[r²SCAN] MgAg8 (I4/mmm): plasma energy = 7.90 eV, root-mean-square Fermi velocity = 12.5 ×10⁵ m/s, resistivity–mean free path product (ρλ) = 10.4 ×10⁻¹⁶ Ω m², plasma frequency along the direction where it is lowest = 7.86 eV, maximum Drude plasma frequency = 7.98 eV, resistivity × MFP along the best axis = 10.1 ×10⁻¹⁶ Ω m²
[DFT-LDA] Magnéli phase Ti5O9, In_Ti defect (site 1 of 6), 1 in 10: density of states N(E) averaged over approximately EF ± 0.4 eV = 0.508 states/eV per atom, spin polarisation of the electronic states near the Fermi level = 15.73 %, total spin moment ms of the cell = 1.592 μ_B, largest local magnetic moment (spin contribution) = 0.334 μ_B
[r²SCAN+rVV10] LaRbPo2 (R-3m): effective mass of electrons in the (001) plane = 0.54 m₀, electron effective mass along [001] = 0.71 m₀
[r²SCAN+U+rVV10] TlMn2In2Cl7 (C2/m): formation energy = -1.32 eV/atom
[GGA-PBEsol] Cu3TiZr2 (P4/mmm): formation energy = -0.10 eV/atom
[r²SCAN] Ga6AuRu5 (Immm): mean atomic volume = 13.8 Å³ per atom
[r²SCAN+rVV10] orthorhombic LaAsTe(101)/tetragonal barium calcium tungstate (110) interface: W_sep = 0.901 J m⁻², minimum distance across the interface d_min = 2.55 angstrom, interface dipole barrier = 1.57 eV
[SCAN+rVV10] Cu3VO4 (I-42m) (remark: doubtful: it includes the strain energy of another functional's geometry): formation energy = -1.40 eV/atom
[HSE06 + spin-orbit coupling] La2N2Se (C2/c): intrinsic charge-carrier density (ni, 900 K) = 7.2e+16 cm⁻³
[GGA-PBEsol] RhIrMo2 (I4/mmm) (remark: without LO-TO splitting): ω_max(Γ) = 214 cm^-1
[HSE06 + spin-orbit coupling] GaCd2CuTe4 (I-42m): intrinsic Seebeck coefficient at 600 K with DOS scattering = -909 μV K⁻¹, intrinsic Seebeck coefficient at 900 K with DOS scattering = -604 μV K⁻¹
[r²SCAN] Rb2Co3S4 (Ibam): conduction-band effective mass = 3.20 m₀
[r²SCAN+rVV10] HfCu2S2Se (C2/m), (001) slab, 13.3 Å film: E_vac − E_CBM = 3.75 eV
[PET-OMat-S (machine-learned potential)] BaSrAl4 (Imm2): formation energy = -0.25 eV/atom
[GGA-PBEsol] MgCa2Ba (C2/m), Y_Ba defect, 1 in 8: density of states N(E) averaged over approximately EF ± 0.4 eV = 1.133 states/eV per atom
[HSE] Ag2O3 (Fdd2), +1.5% uniaxial strain along [001] (remark: without LO-TO splitting): ω_max(Γ) = 603 cm^-1